First-principles data

Sn2CaSrO6 [P4/mmm] was studied in SevenNet-0 (machine-learned potential), where its cell volume equals 136.7 Å³ and its number of formula units Z equals 1. Within DFT (r2SCAN), SrSn3S4 [R3m] is found to have a cell volume (hexagonal axes) of 658.6 Å³ and a number of atoms in the cell of 24. Ni5Co2Cu5 [C2/m] was studied in PET-OMat-S (machine-learned potential), where its cell volume equals 268.2 Å³ and its number of formula units Z equals 2. Within PET-OMat-S (machine-learned potential), Ru4Ge3Si [R3] is found to have a cell volume (hexagonal axes) of 343.1 Å³, a number of formula units Z of 3 and a volume per atom of 14.30 Å³.